First-principles data

- orthorhombic EuNiCd4 [Cmcm, No. 63]: PBE+U cell volume 561.4 Å³, number of formula units Z 4, volume per atom 23.39 Å³
- AgBiP2S6 [P-1]: DFT-PBE (remark: it relaxed far from the starting structure) cell volume (Z = 2) 497.0 Å³